Computed values

* Na$_2$SnO$_2$ (space group Pbcn, no. 60): r2SCAN+rVV10 magnetic moment 0.00 μB/formula unit
* LiCu$_8$ (space group P$\bar{1}$, no. 2): r2SCAN+rVV10 magnetic moment 0.00 μB/formula unit
* Ta$_{12}$Nb$_{12}$In$_7$C$_{12}$ (space group P$\bar{6}$m2, no. 187): DFT-r2SCAN magnetic moment 0.00 μB/formula unit
* Cr$_5$C$_2$Se (space group P1, no. 1): DFT-r2SCAN magnetic moment 2.61 μB/formula unit
* RuCo$_3$ (space group P$\bar{6}$m2, no. 187): rVV10 (remark: other calculations of this phase find no net moment) magnetic moment 4.16 μB/formula unit
* Sr$_2$Sb$_2$O$_7$ (space group Fd$\bar{3}$m, no. 227): DFT-r2SCAN magnetic moment 0.00 μB/formula unit
* leiteite (ZnAs$_2$O$_4$): r2SCAN+rVV10 magnetic moment 0.00 μB/formula unit
* Sr$_2$LaN$_2$Cl (space group P$\bar{3}$m1, no. 164): DFT-r2SCAN magnetic moment 0.00 μB/formula unit
* green phase BaSm$_2$CuO$_5$: revPBE (remark: in its own antiferromagnetic order; 4f moments left out) magnetic moment 0.00 μB/formula unit
* PaPdGa$_4$Sn (space group Pmm2, no. 25): DFT-r2SCAN magnetic moment 0.00 μB/formula unit
* NiMoO$_4$ (space group P$\bar{1}$, no. 2): r2SCAN+U+rVV10 (remark: the magnetic order is undecided) magnetic moment 2.00 μB/formula unit
* SBr$_3$Cl (space group Pc, no. 7): r2SCAN+rVV10 magnetic moment 0.00 μB/formula unit